PtRh2(1 0 0) slab (I4/mmm), t_film = 8.1 Å
functional: mBEEF
remark: doubtful: it includes the strain energy of another functional's geometry
surface energy σ: 2.31 J m⁻²

AlCuTeS(0 1 0) slab (Cc)
functional: r²SCAN
surface energy σ: 0.41 J m⁻²

Fe5Al2Ge (P4/nmm), (001) surface
functional: r²SCAN
surface energy σ: 1.26 J m⁻²

MgRbCl3(10-10) slab (P63/mmc), terminated by half a layer of Rb2Cl2 over 2 Cl
functional: r²SCAN+rVV10
surface energy σ: 0.30 J m⁻²

rock-salt InAs(0 0 1) slab (Fm-3m), t_film = 11.3 Å
functional: vdW-DF-cx
surface energy σ: 0.51 J m⁻²
lab value: InAs (F-43m): surface energy 0.43 J/m² (single crystal, (110) face, indentation)

In2GeTe3 (Immm), (011) surface
functional: r²SCAN
remark: perhaps lowered by a distortion
surface energy σ: 0.25 J m⁻²

K3BSe3(1 1 -1) slab (P21/m)
functional: r²SCAN+rVV10
surface energy σ: 0.30 J m⁻²

Mn2AsSb (P-6m2), (11-20) surface, 5.6 Å film
functional: HSE06
remark: doubtful: it includes the strain energy of another functional's geometry
surface energy σ: 0.92 J m⁻²

EuBe8As2P4 (Immm), (105) surface
functional: r²SCAN+rVV10
surface energy σ: 0.84 J m⁻²

CoCaH3(1 1 0) slab (Pm-3m)
functional: r²SCAN
surface energy σ: 1.20 J m⁻²

AlFe6Ge(02-21) slab (R-3m)
functional: r²SCAN
surface energy σ: 2.04 J m⁻²

mawbyite (PbFe2As2O10H2), (2 0 -1) face, terminated by O over O, As, H and O
functional: r²SCAN+U
surface energy σ: 0.68 J m⁻²